Computed values

Within DFT (PBEsol), Hf5Ni [P4/mmm] is found to have a cell volume (6 atoms) of 116.6 Å³ and a volume per atom of 19.43 Å³.

Nb2Co2Al [Immm] was studied in SevenNet-0 (machine-learned potential), where its unit cell volume equals 147.5 Å³ and its number of atoms in the cell equals 10.

Within r2SCAN meta-GGA, Rb3CaAs2O6 [P-3m1] is found to have a conventional cell volume (Z = 1) of 231.0 Å³ and a volume per atom of 19.25 Å³.

Within BLYP, MgNiC2O6 [R-3] is found to have a conventional cell volume (hexagonal axes) of 291.3 Å³ and a number of formula units Z of 3.

Within DFT (PBEsol), GaBN2 [P3m1] is found to have a volume of the unit cell of 34.21 Å³ and a number of atoms in the cell of 4.

Be2GaAsTe2 [P3m1] was studied in r2SCAN meta-GGA, where its unit-cell volume (6 atoms) equals 136.3 Å³.

Within DFT (PBE), In4N3As [Pmm2] is found to have a unit cell volume (Z = 1) of 150.3 Å³ and a volume per atom of 18.78 Å³.

Within PET-OMat-S+D3(BJ) (machine-learned potential), CdHg2S2Se [C2] is found to have a unit-cell volume (Z = 2) of 288.1 Å³.